According to r²SCAN+SOC, electrons in SrAg2GeS4 (space group I222) (remark: The undoped crystal's own electrons and holes change the coefficient by 10 μV/K or more up to 10¹⁸ per cm³ at 900 K, and the second set's often at heavier doping and lower temperature too. Those values hang on the gap, and on giving electrons and holes the same relaxation time. r2SCAN usually makes a gap too narrow. HSE06 gives these bands a gap of 1.41 eV) has a Seebeck coefficient (1e+18 cm⁻³ doping, 900 K) of -503 μV/K, a Seebeck coefficient (1e+19 cm⁻³ doping, 900 K) of -336 μV/K, a Seebeck coefficient (1e+20 cm⁻³ doping, 900 K) of -176 μV/K and a Seebeck coefficient (1e+21 cm⁻³ doping, 900 K) of -86 μV/K.
At the HSE06+SOC level, holes in double perovskite Ba2MgWO6 (space group Fm-3m) shows a Seebeck coefficient (1e+18 cm⁻³ doping, 900 K) of 858 μV/K, a Seebeck coefficient (1e+19 cm⁻³ doping, 900 K) of 660 μV/K, a Seebeck coefficient (1e+20 cm⁻³ doping, 900 K) of 462 μV/K and a Seebeck coefficient (1e+21 cm⁻³ doping, 900 K) of 264 μV/K.
At the r²SCAN+SOC level, electrons in HgZn2Se3 (space group Cc) shows a Seebeck coefficient (1e+18 cm⁻³ doping, 900 K) of -330 μV/K and a Seebeck coefficient (1e+19 cm⁻³ doping, 900 K) of -159 μV/K.
At the r²SCAN+SOC level, free holes in silver beryllium tin sulfide Ag2BeSnS4 (space group I-42m, #121) (remark: The undoped crystal's own electrons and holes change the coefficient by 10 μV/K or more up to 10¹⁹ per cm³ at 900 K, and the second set's often at heavier doping and lower temperature too. Those values, of which some even have their sign reversed, hang on the gap, and on giving electrons and holes the same relaxation time. r2SCAN usually makes a gap too narrow. HSE06 gives these bands a gap of 1.45 eV) shows a Seebeck coefficient (1e+18 cm⁻³ doping, 900 K) of -44 μV/K, a Seebeck coefficient (1e+19 cm⁻³ doping, 900 K) of 536 μV/K, a Seebeck coefficient (1e+20 cm⁻³ doping, 900 K) of 375 μV/K and a Seebeck coefficient (1e+21 cm⁻³ doping, 900 K) of 187 μV/K.
At the r²SCAN+SOC level, negative charge carriers (e⁻) in In2GeSe4 (space group C2/m, #12) (remark: The undoped crystal's own electrons and holes change the coefficient by 10 μV/K or more up to 10¹⁹ per cm³ at 600 K and up to 10²⁰ at 900 K, and the second set's often at heavier doping and lower temperature too. Those values hang on the gap, and on giving electrons and holes the same relaxation time. r2SCAN usually makes a gap too narrow. HSE06 gives these bands a gap of 0.56 eV) shows a Seebeck coefficient (1e+18 cm⁻³ doping, 900 K) of -41 μV/K, a Seebeck coefficient (1e+19 cm⁻³ doping, 900 K) of -104 μV/K, a Seebeck coefficient (1e+20 cm⁻³ doping, 900 K) of -210 μV/K and a Seebeck coefficient (1e+21 cm⁻³ doping, 900 K) of -82 μV/K.
According to r²SCAN+SOC, holes in Ba2MgSeO6 (space group Fm-3m) has a Seebeck coefficient (1e+18 cm⁻³ doping, 900 K) of 854 μV/K, a Seebeck coefficient (1e+19 cm⁻³ doping, 900 K) of 659 μV/K, a Seebeck coefficient (1e+20 cm⁻³ doping, 900 K) of 461 μV/K and a Seebeck coefficient (1e+21 cm⁻³ doping, 900 K) of 263 μV/K.
According to r²SCAN+SOC, free holes in HgGaSbTe (space group R3m, #160) (remark: The undoped crystal's own electrons and holes change the coefficient by 10 μV/K or more up to 10¹⁸ per cm³ at 300 K, up to 10¹⁹ at 600 K and up to 10²⁰ at 900 K, and the second set's often at heavier doping and lower temperature too. Those values, of which some even have their sign reversed, hang on the gap, and on giving electrons and holes the same relaxation time. r2SCAN can close a real gap. HSE06 gives these bands a gap of 0.01 eV) has a Seebeck coefficient (1e+18 cm⁻³ doping, 900 K) of -92 μV/K, a Seebeck coefficient (1e+19 cm⁻³ doping, 900 K) of -16 μV/K and a Seebeck coefficient (1e+20 cm⁻³ doping, 900 K) of 162 μV/K.
According to r²SCAN+SOC, free holes in barium copper hafnium selenide Ba2Cu2HfSe5 (space group C2/m, #12) (remark: The undoped crystal's own electrons and holes change the coefficient by 10 μV/K or more up to 10¹⁸ per cm³ at 300 K, up to 10¹⁹ at 600 K and up to 10²⁰ at 900 K, and the second set's often at heavier doping and lower temperature too. Those values, of which some even have their sign reversed, hang on the gap, and on giving electrons and holes the same relaxation time. r2SCAN usually makes a gap too narrow. HSE06 gives these bands a gap of 0.67 eV) has a Seebeck coefficient (1e+18 cm⁻³ doping, 900 K) of -66 μV/K, a Seebeck coefficient (1e+19 cm⁻³ doping, 900 K) of -28 μV/K, a Seebeck coefficient (1e+20 cm⁻³ doping, 900 K) of 188 μV/K and a Seebeck coefficient (1e+21 cm⁻³ doping, 900 K) of 126 μV/K.
According to HSE06+SOC, free holes in barium yttrium indium oxide Ba2YInO5 (space group Cmc2_1, #36) (remark: The holes are so heavy that they may hop rather than move in bands, which the calculation assumes) has a Seebeck coefficient (1e+18 cm⁻³ doping, 900 K) of 870 μV/K, a Seebeck coefficient (1e+19 cm⁻³ doping, 900 K) of 672 μV/K, a Seebeck coefficient (1e+20 cm⁻³ doping, 900 K) of 474 μV/K and a Seebeck coefficient (1e+21 cm⁻³ doping, 900 K) of 279 μV/K.
At the HSE06+SOC level, free holes in hexagonal lanthanum oxysulphide shows a Seebeck coefficient (1e+18 cm⁻³ doping, 900 K) of 752 μV/K, a Seebeck coefficient (1e+19 cm⁻³ doping, 900 K) of 554 μV/K, a Seebeck coefficient (1e+20 cm⁻³ doping, 900 K) of 357 μV/K and a Seebeck coefficient (1e+21 cm⁻³ doping, 900 K) of 174 μV/K.